First-principles data

Formula, Space group, Method, Result
tetragonal TiTaHfAl5, P4/mmm, PET-OMat-S (machine-learned potential), volume of the unit cell (8 atoms) 135.3 Å³; volume per atom 16.91 Å³
Sc3Pd2Pt6Sn4, R-3m, DFT (r2SCAN), "conventional cell volume (hexagonal axes, Z = 3) 818.6 Å³; volume per atom 18.19 Å³"